Simulation summary

tetragonal YVGe (100) in P4/nmm, 9.6 Å film | LDA (remark: doubtful: it includes the strain energy of another functional's geometry) | surface energy σ 1.97 J/m²
Fe3Ni13 in P-6m2 | r2SCAN | average Bader volume of Fe 10.1 Å3 | average Bader volume of Ni 10.9 Å3
monoclinic SrPbSiS₄ in P2₁/m | r²SCAN+rVV10 | energy spacing of the two uppermost valence bands 0.03 eV
Sc2HfNb3N6 in C2/m | r2SCAN | g(E_F) 0.30 per eV per atom
monoclinic AuSiAs in C2 | r²SCAN shifted to the HSE06 gap | calculated onset–gap separation (E_onset − E_gap) 0.36 eV | absorption threshold for vertical transitions at α = 10 μm⁻¹ 1.35 eV | direct optical absorption coefficient α at λ = 589 nm 25 per μm | ideal solar cell efficiency η (thickness L = 0.5 μm, direct absorption) 19.7 %
orthorhombic In₃(BF₄)F₂ in Cmcm | r²SCAN+rVV10 | average In Bader charge 0.89 e | average B Bader charge 2.52 e | average F Bader charge -0.86 e
trigonal GdTiTaO₆ (gadolinium titanium tantalate) in P312 | HSE06 (remark: the magnetic order is undecided) | net magnetic moment μ 0.78 μB/atom
PbSbO2Cl in Cmcm | r2SCAN | per-atom electron population of the occupied Pb(6s) states 1.9 | normalized first moment of the occupied Pb 6s projected density of states about the VBM -6.05 eV | per-atom electron population of the occupied Pb(6p) states 1.0 | normalized first moment of the occupied Pb 6p projected density of states about the VBM -3.45 eV | per-atom electron population of the occupied Sb(5s) states 1.5 | normalized first moment of the occupied Sb 5s projected density of states about the VBM -6.50 eV